| Compound | Case | Method | Remark | Result |
|---|---|---|---|---|
| Te_P substitutional defect at the interface between TiN(001) and InP(001) | 1.43 x 10^14 cm^-2 | HSE06 | a lone dopant may differ; an idealized interface; the same calculation in r2SCAN failed its lab check on Si and Ge | energy relative to the main interface site (in place of P, in the interior of InP) 1.37 eV; energy relative to the main interface site (in place of P, in the third atomic layer of InP) 0.79 eV; energy relative to the main interface site (in place of P, in the first atomic layer of InP) 0.00 eV |
| (010)-oriented NiSi contact on (001)-oriented silicon, with nitrogen substituted for silicon at the interface | 1.69 x 10^14 cm^-2 | r2SCAN | another sort of site lies lower; a nearly equal site gives another shift; a lone dopant may differ; an idealized interface; this method failed its lab check | energy relative to the main interface site (in place of Ni, in the interface) -0.31 eV; energy relative to the main interface site (in place of Si, in the first atomic layer of NiSi) 0.00 eV; energy relative to the main interface site (in place of Si, in the interior of NiSi) 3.27 eV; energy relative to the main interface site (in place of Ni, in the interior of NiSi) 0.73 eV |
| Be in place of In at the interface of TiN(001) on InP(001) | 1.43×10¹⁴ per cm² | HSE06 | an idealized interface; the same calculation in r2SCAN failed its lab check on Si and Ge | energy relative to the main interface site (in place of In, in the interior of InP) 0.82 eV; energy relative to the main interface site (in place of In, in the fourth atomic layer of InP) 0.00 eV |